When Sc2TiC3 (P-3m1) is calculated with MACE-MPA-0 (machine-learned potential), the unit cell volume is 71.35 Å³ and the number of atoms in the cell is 6. When TiPd8Sb2 (Immm) is calculated with DFT (r2SCAN), the cell volume is 362.8 Å³ and the number of formula units Z is 2. We ran DFT (PBEsol) on fcc palladium and found that its cell volume is 58.10 Å³ and its number of atoms in the cell is 4. When GdPt2Sn (P63/mmc) is calculated with DFT (r2SCAN), the unit cell volume (8 atoms) is 163.8 Å³. We ran DFT (r2SCAN) on strontium triarsenide (SrAs3) (C2/m) and found that its unit cell volume (16 atoms) is 407.9 Å³. When TiNbMn4 (F-43m) is calculated with MACE-MPA-0 (machine-learned potential), the cell volume (24 atoms) is 311.6 Å³. When Li2In2GeSe6 (Cc) is calculated with AM05, the unit-cell volume (44 atoms) is 1157 Å³ and the volume per atom is 26.30 Å³. When Al4N3P (P3m1) is calculated with DFT (PBEsol), the cell volume V is 99.85 Å³ and the number of atoms in the cell is 8. When MgY2In (Immm) is calculated with hybrid DFT (HSE06), the unit cell volume is 212.0 Å³ and the number of formula units Z is 2. When CsIn4I5 (I4/m) is calculated with SevenNet-l3i5 (machine-learned potential), the unit cell volume (Z = 2) is 925.4 Å³ and the volume per atom is 46.27 Å³. When Mn6AlGa2Si3 (Immm) is calculated with DFT (PBEsol), the unit-cell volume (24 atoms) is 285.4 Å³ and the volume per atom is 11.89 Å³. We ran DFT (PBEsol) on Ba2HgS5 (Pnma) and found that its cell volume (32 atoms) is 855.4 Å³. We ran DFT (r2SCAN) on Lu3ScO6 (R-3) and found that its cell volume V (hexagonal axes) is 802.2 Å³ and its number of atoms in the cell is 60. When Th6Mn23-type Zr6Fe23 (Fm-3m) is calculated with DFT (r2SCAN), the volume of the unit cell (116 atoms) is 1619 Å³ and the volume per atom is 13.96 Å³. When Ca2Pd2Bi (Immm) is calculated with DFT (r2SCAN), the conventional cell volume is 235.0 Å³, the number of formula units Z is 2 and the volume per atom is 23.50 Å³. We ran PET-MAD-S 1.6 (machine-learned potential) on CaSrSn2Se6 (Imm2) and found that its unit cell volume is 556.3 Å³, its number of formula units Z is 2 and its volume per atom is 27.82 Å³. We ran r2SCAN+rVV10 on CsNdS2 (P63/mmc) and found that its cell volume V (8 atoms) is 246.2 Å³. When RbK2MnF7 (P4/mbm) is calculated with PBE+U, the unit cell volume (Z = 2) is 372.5 Å³. When Ta7Cr (I4/mmm) is calculated with r2SCAN+rVV10, the unit cell volume (16 atoms) is 273.4 Å³ and the volume per atom is 17.09 Å³. When KRbWCl6 (F-43m) is calculated with PET-MAD-S 1.6 (machine-learned potential), the unit cell volume is 949.1 Å³ and the number of atoms in the cell is 36. We ran DFT (r2SCAN) on Pb2CdSSe2 (I4mm) and found that its cell volume V is 319.1 Å³ and its number of atoms in the cell is 12. When kotoite-type manganese orthoborate is calculated with r2SCAN+U, the unit cell volume is 230.3 Å³ and the number of formula units Z is 2. When Sc2O2S (P63/mmc) is calculated with hybrid DFT (HSE06), the conventional cell volume is 134.5 Å³ and the number of atoms in the cell is 10. When MgHgC4N4S4 (I-4) is calculated with r2SCAN+SOC, the unit cell volume is 571.6 Å³ and the number of atoms in the cell is 28. We ran DFT (r2SCAN) on ordered Sn0.3Ge0.3Si0.4 (Imm2) and found that its unit-cell volume is 499.2 Å³, its number of atoms in the cell is 20 and its volume per atom is 24.96 Å³. When Cd2MgSeTe2 (Imm2) is calculated with DFT (r2SCAN), the unit cell volume is 387.3 Å³ and the number of atoms in the cell is 12. We ran DFT (PBEsol) on SnPb2SSeTe (Amm2) and found that its unit cell volume is 685.4 Å³ and its number of formula units Z is 4. We ran hybrid DFT (HSE06) on Y4In2O (I4/mmm) and found that its volume of the conventional unit cell (Z = 2) is 352.8 Å³. When NiSi (Immm) is calculated with DFT-LDA, the unit-cell volume (Z = 4) is 95.15 Å³. When Hf2ZrTiSi4 (Pmm2) is calculated with PET-OMat-S (machine-learned potential), the unit-cell volume is 137.8 Å³ and the number of formula units Z is 1. When PbGeTe6 (P4/mmm) is calculated with r2SCAN+rVV10, the unit cell volume (Z = 1) is 250.6 Å³. We ran rev-vdW-DF2 on CoBr2Cl (Cmcm) and found that its cell volume (Z = 4) is 382.3 Å³.